Simulation summary

Formula  Space group  Theory  Net moment [μB/formula unit]
intermetallic Mn₂AuZn  P4/mmm  RPBE  0.00
intermetallic Ir₂RhCo₄Ni  P4/mmm  r2SCAN  11.64
intermetallic ZrCuGa  P6₃mc  PBE  0.00
Pt₃RhO₅ (platinum rhodium oxide)  Pnma  r2SCAN  0.00